Simulation summary

We ran r2SCAN on Ni2In-type europium(II) hydride and found that its elastic constant (C11) is 104 GPa, its elastic constant (C12) is 51.6 GPa, its elastic constant (C13) is 20.7 GPa, its elastic constant (C33) is 73.1 GPa and its elastic constant (C44) is 36.0 GPa.
We ran r2SCAN on tetragonal strontium nickel phosphide SrNi4P3 (#123) and found that its elastic constant (C11) is 209 GPa, its elastic constant (C12) is 74.2 GPa, its elastic constant (C13) is 81.8 GPa, its elastic constant (C33) is 129 GPa, its elastic constant (C44) is 39.9 GPa and its elastic constant (C66) is 39.0 GPa.
When Ba2Zn3Sb2O2 (I4/mmm) is calculated with r2SCAN, the elastic constant (C11) is 122 GPa, the elastic constant (C12) is 52.5 GPa, the elastic constant (C13) is 36.7 GPa, the elastic constant (C33) is 69.6 GPa, the elastic constant (C44) is 21.8 GPa and the elastic constant (C66) is 48.4 GPa.
We ran r2SCAN on rhombohedral LiO8 (#166) and found that its elastic constant (C11) is 31.7 GPa, its elastic constant (C12) is 11.8 GPa, its elastic constant (C13) is 9.6 GPa, its elastic constant (C33) is 52.5 GPa, its elastic constant (C44) is 9.8 GPa and its elastic constant (C14) is -0.2 GPa.
We ran r2SCAN on Fe2Rh3Pt3 (Pmmm) and found that its elastic constant (C44) is 155 GPa, its elastic constant (C55) is 166 GPa and its elastic constant (C66) is 142 GPa.
We ran r2SCAN on monoclinic Cs-Rb-Cd-Pb compound CsRb3Cd2Pb2 (#6) and found that its elastic constant (C44) is 9.8 GPa, its elastic constant (C55) is 7.9 GPa, its elastic constant (C66) is 6.1 GPa, its elastic constant (C15) is -2.6 GPa, its elastic constant (C25) is 2.9 GPa and its elastic constant (C35) is 1.2 GPa.
When triclinic I2O15S4 (#1) is calculated with r2SCAN+rVV10, the elastic constant (C24) is 3.5 GPa, the elastic constant (C25) is -7.4 GPa, the elastic constant (C26) is -6.8 GPa, the elastic constant (C34) is -3.6 GPa, the elastic constant (C35) is -5.8 GPa and the elastic constant (C36) is 1.0 GPa.
We ran r2SCAN+U on triclinic lanthanum cobalt iron oxide La4Co3FeO12 (#2) and found that its elastic constant (C24) is 9.0 GPa, its elastic constant (C25) is 1.6 GPa, its elastic constant (C26) is 7.6 GPa, its elastic constant (C34) is -12.1 GPa, its elastic constant (C35) is -4.1 GPa and its elastic constant (C36) is 0.9 GPa.
When Y(HCO2)3 (R3m) is calculated with r2SCAN, the elastic constant (C11) is 152 GPa, the elastic constant (C12) is 80.2 GPa, the elastic constant (C13) is 55.3 GPa, the elastic constant (C33) is 140 GPa, the elastic constant (C44) is 37.1 GPa and the elastic constant (C14) is -8.1 GPa.
We ran r2SCAN on tetragonal calcium tantalum oxide Ca3Ta2O8 (#88) and found that its elastic constant (C16) is 0.7 GPa.
We ran r2SCAN on tetragonal Hf-Nb-Mo compound HfNb5Mo4 (#123) and found that its elastic constant (C11) is 333 GPa, its elastic constant (C12) is 129 GPa, its elastic constant (C13) is 128 GPa, its elastic constant (C33) is 303 GPa, its elastic constant (C44) is 37.5 GPa and its elastic constant (C66) is 34.4 GPa.
When trigonal La3Sb2Se (#164) is calculated with r2SCAN+rVV10, the elastic constant (C11) is 107 GPa, the elastic constant (C12) is 32.9 GPa, the elastic constant (C13) is 47.8 GPa, the elastic constant (C33) is 89.5 GPa, the elastic constant (C44) is 53.0 GPa and the elastic constant (C14) is 21.1 GPa.